Calculated properties

r2SCAN meta-GGA run on Ti2Fe2RhIrAl2 (P-4m2) finished: mean Bader charge (Ti) = 1.48 e, mean Bader charge (Fe) = -0.81 e, mean Bader charge (Rh) = -2.34 e, mean Bader charge (Ir) = -2.89 e, mean Bader charge (Al) = 1.94 e